Calculated properties

We ran DFT (r2SCAN) on K3Au3Sb2 (R-3m) and found that its unit cell volume (hexagonal axes) is 733.7 Å³, its number of atoms in the cell is 24 and its volume per atom is 30.57 Å³.
When orthorhombic Hf$_{2}$Zr$_{4}$CoIn$_{2}$ (No. 38) is calculated with DFT (PBEsol), the unit cell volume (18 atoms) is 369.6 Å³ and the volume per atom is 20.53 Å³.
We ran DFT (PBEsol) on tetragonal Nb$_{2}$CN (No. 123) and found that its unit cell volume (Z = 1) is 42.96 Å³ and its volume per atom is 10.74 Å³.
We ran r2SCAN+U on orthorhombic Sr$_{2}$CuF$_{6}$ (No. 64) and found that its unit cell volume is 536.0 Å³, its number of atoms in the cell is 36 and its volume per atom is 14.89 Å³.